DFT results

Crystal  Symmetry  Method  Remark  Result
NaLiS  P4/nmm  r2SCAN+rVV10  -  unit-cell volume 103.2 Å³; number of atoms in the cell 6
Sc3P2  Pnma  DFT (PBEsol)  -  unit-cell volume 367.6 Å³; number of atoms in the cell 20; volume per atom 18.38 Å³
CsBiSe₂  R3̄m, rhombohedral  PET-OMAD-S (machine-learned potential)  -  unit-cell volume (hexagonal axes) 396.5 Å³; number of atoms in the cell 12
HfCuIn  P6̄2m, hexagonal  SevenNet-0 (machine-learned potential)  doubtful: it relaxed to a cell whose proportions differ from the given one's by over 8%  unit-cell volume (9 atoms) 164.1 Å³
monoclinic NiP2  C2/c  PW91  -  unit-cell volume 179.8 Å³; number of atoms in the cell 12
La₃AlGe  Fmmm, orthorhombic  DFT (r2SCAN)  -  unit-cell volume 1146 Å³; number of formula units Z 8
VNiGe  Pnma, orthorhombic  DFT (PBEsol)  -  unit-cell volume 151.5 Å³; number of atoms in the cell 12
CaScCu₂Ge₂  P3̄m1, trigonal  DFT (PBEsol)  -  unit-cell volume (Z = 1) 106.4 Å³
Au₂ScInS₄  P222₁, orthorhombic  DFT (PBEsol)  doubtful: it relaxed to a cell whose proportions differ from the given one's by over 8%  unit-cell volume 365.1 Å³; number of formula units Z 2
PbCd₄TeSe₄  Cm, monoclinic  DFT (LDA)  -  unit-cell volume (20 atoms) 594.7 Å³; volume per atom 29.73 Å³
NaIn₂  I4/mmm, tetragonal  PBE+D3  -  unit-cell volume 154.7 Å³; number of atoms in the cell 6
Fe₂Co₃Pt₂Ni  Amm2, orthorhombic  EAM (force field)  doubtful: it relaxed to a cell whose proportions differ from the given one's by over 8%  unit-cell volume 185.1 Å³; number of atoms in the cell 16
HfTaSi  P4/nmm, tetragonal  DFT (r2SCAN)  -  unit-cell volume 106.2 Å³; number of atoms in the cell 6
NbMoWSSe₅  Cm, monoclinic  rev-vdW-DF2  -  unit-cell volume 367.4 Å³; number of formula units Z 2
Li3AlP2  I-42d  DFT (r2SCAN)  -  unit-cell volume 386.4 Å³; number of atoms in the cell 24
Na₂ZnGe₂Se₆  I4/mcm, tetragonal  optB88-vdW  -  unit-cell volume 1157 Å³; number of atoms in the cell 44; volume per atom 26.29 Å³
HfGe  Pnma  DFT (r2SCAN)  -  unit-cell volume (8 atoms) 145.3 Å³
Sr₃AuZn  Pmmn, orthorhombic  DFT (r2SCAN)  -  unit-cell volume 362.4 Å³; number of formula units Z 2
ordered Si₀.₅Ge₀.₅  Pmma, orthorhombic  DFT (r2SCAN)  -  unit-cell volume 85.33 Å³; number of atoms in the cell 4
Th₆IrIn₂  I4/m, tetragonal  DFT (PBE)  -  unit-cell volume (Z = 4) 1046 Å³; volume per atom 29.06 Å³
luzonite-type In₀.₂₅Ga₀.₇₅P  -  PBEsol0  -  unit-cell volume 168.2 Å³; number of atoms in the cell 8; volume per atom 21.03 Å³
CoCuGa₂  I4̄m2, tetragonal  MACE-MPA-0 (machine-learned potential)  -  unit-cell volume (Z = 2) 102.2 Å³
L10 TaIr  -  PET-OMat-S (machine-learned potential)  -  unit-cell volume 32.27 Å³; number of atoms in the cell 2; volume per atom 16.13 Å³
ThWO₄(TeO₃)  P2₁/c, monoclinic  DFT (r2SCAN)  -  unit-cell volume 543.6 Å³; number of formula units Z 4